formula	symmetry	functional	result
MnNi15Sb4	P4/mmm	r²SCAN	states at Fermi level with spin-orbit coupling 0.70 per eV per atom
Ca2Pd3Sn2	C2/m	r²SCAN	states at Fermi level with spin-orbit coupling 0.37 per eV per atom
CoRh2Ir9	P4/mmm	r²SCAN	states at Fermi level with spin-orbit coupling 0.96 per eV per atom; cohesive energy with spin-orbit coupling 6.06 eV/atom
Sr2MnPd3Sb4	P-4m2	r²SCAN	states at Fermi level with spin-orbit coupling 0.32 per eV per atom
Ca2CuAuAs2	P-6m2	r²SCAN	states at Fermi level with spin-orbit coupling 0.016 per eV per atom
Ba3AuSn3	C2/m	r²SCAN	states at Fermi level with spin-orbit coupling 0.40 per eV per atom
SrIrZn	Imma	r²SCAN	states at Fermi level with spin-orbit coupling 0.67 per eV per atom
HgGeSe	C2/m	r²SCAN+rVV10	states at Fermi level with spin-orbit coupling 0.11 per eV per atom
CuTe (cupric telluride)	P4/nmm	r²SCAN+rVV10	states at Fermi level with spin-orbit coupling 0.50 per eV per atom
Cs2TlBi2	C2/c	r²SCAN+rVV10	states at Fermi level with spin-orbit coupling 0.23 per eV per atom
LaPdScTe3	P2_1/m	r²SCAN+rVV10	states at Fermi level with spin-orbit coupling 0.06 per eV per atom
ReO2Br2	I4/mmm	r²SCAN+rVV10	states at Fermi level with spin-orbit coupling 0.48 per eV per atom